DFT results

monoclinic hafnia, magnesium dopant on a hafnium site complexed with an aluminum dopant on a hafnium site (Mg_Hf–Al_Hf)
functional: DFT-r2SCAN
remark: the host may rearrange around Al_Hf–Mg_Hf(0); the host may rearrange around Al_Hf–Mg_Hf(-1)
transition level ε(0/−1) measured from the VBM: 0.19 eV

BeSe (110)/HfO2 (011) (Pbca)
functional: r²SCAN+rVV10
work of separation: 1.59 J m-2
minimum distance across the interface d_min: 1.54 angstrom
interface dipole Δ: 2.04 eV

Ba3SrSi2 (space group Pmc21), at 600 K
functional: DFT-r2SCAN
lattice thermal conductivity κ_L in the a direction: 0.53 W/m-K
κ_lat (b axis): 0.49 W/m-K
κ_L along c: 0.53 W/m-K

FeGaGe (space group Fddd)
functional: DFT-r2SCAN
net magnetization: 0.65 μ_B/atom